Computed values

Cs2MgPbTe4 in I-42m by r2SCAN+rVV10 => conventional cell volume (Z = 2) 625.9 Å³
AsBBa$_3$O$_3$ in P6$_3$/mmc by DFT (r2SCAN) => unit cell volume 369.0 Å³, number of formula units Z 2
Br$_2$NbS$_2$ in P$\bar{1}$ by rev-vdW-DF2 => unit cell volume 242.4 Å³, number of atoms in the cell 10
Ni$_3$O$_4$Zn in Pm$\bar{3}$m by r2SCAN+U => cell volume V 74.32 Å³, number of atoms in the cell 8
Ag$_2$AlSc$_2$ in Cmmm by DFT (r2SCAN) => unit cell volume 193.1 Å³, number of formula units Z 2
In$_3$Ru$_6$TaZr$_2$ in Cmmm by HSE12s => unit cell volume 391.9 Å³, number of formula units Z 2
copper disulfide (CuS$_2$) in Pa$\bar{3}$ by DFT (r2SCAN) => unit cell volume (12 atoms) 193.6 Å³
Mg4Ir3RhPt4Zn4 in P-43m by MACE-MPA-0 (machine-learned potential) => unit cell volume (Z = 1) 234.9 Å³
GaH$_6$K$_2$Na in Fm$\bar{3}$m by HSE12s => unit-cell volume 528.6 Å³, number of atoms in the cell 40, volume per atom 13.21 Å³
lutetium tantalate (LuTaO$_4$) in I4$_1$/a by hybrid DFT (HSE06) => unit cell volume (Z = 4) 287.9 Å³
ZrSnGeSi3N8 in Pm by MACE-MPA-0 (machine-learned potential) => cell volume (Z = 1) 179.1 Å³
AgIn$_2$KO$_2$ in Cm by MACE-MPA-0 (machine-learned potential) => cell volume (Z = 2) 286.9 Å³
BiSbTeSe2 in R3m by rev-vdW-DF2 => unit-cell volume (hexagonal axes, Z = 3) 448.2 Å³
AlCdSbSe in R3m by PET-OMat-S (machine-learned potential) => conventional cell volume (hexagonal axes, 12 atoms) 359.1 Å³
H$_3$LiNi in R$\bar{3}$m by DFT (r2SCAN) => unit cell volume (hexagonal axes) 99.39 Å³, number of formula units Z 3, volume per atom 6.626 Å³
AgH$_4$NaPd in P4/nmm by SevenNet-l3i5 (machine-learned potential) => volume of the conventional unit cell (Z = 2) 166.3 Å³